DFT results

According to HSE06+SOC, electrons in CuIn5Se4S4 [P-42m] has a Seebeck coefficient at 300 K (doping 1e+18 per cm³) of -267 μV/K, a Seebeck coefficient at 300 K (doping 1e+19 per cm³) of -103 μV/K and a Seebeck coefficient at 300 K (doping 1e+20 per cm³) of -28 μV/K.

At the r2SCAN+SOC level, hole transport in coccinite (mercuric iodide) shows a Seebeck coefficient at 300 K (doping 1e+18 per cm³) of 413 μV/K, a Seebeck coefficient at 300 K (doping 1e+19 per cm³) of 228 μV/K, a Seebeck coefficient at 300 K (doping 1e+20 per cm³) of 103 μV/K and a Seebeck coefficient at 300 K (doping 1e+21 per cm³) of 54 μV/K.

At the r2SCAN+SOC level, conduction electrons in SrLaAgSe2S [Cmcm] shows a Seebeck coefficient at 300 K (doping 1e+18 per cm³) of -474 μV/K, a Seebeck coefficient at 300 K (doping 1e+19 per cm³) of -279 μV/K, a Seebeck coefficient at 300 K (doping 1e+20 per cm³) of -112 μV/K and a Seebeck coefficient at 300 K (doping 1e+21 per cm³) of -30 μV/K.

According to r2SCAN+SOC, conduction electrons in AgZn2GaO4 [I-42m] (remark: The undoped crystal's own electrons and holes change the coefficient by 10 μV/K or more up to 10¹⁸ per cm³ at 600 K and up to 10¹⁹ at 900 K, and the second set's often at heavier doping and lower temperature too. Those values hang on the gap, and on giving electrons and holes the same relaxation time. r2SCAN usually makes a gap too narrow. HSE06 gives these bands a gap of 1.60 eV) has a Seebeck coefficient at 300 K (doping 1e+18 per cm³) of -280 μV/K, a Seebeck coefficient at 300 K (doping 1e+19 per cm³) of -113 μV/K and a Seebeck coefficient at 300 K (doping 1e+20 per cm³) of -32 μV/K.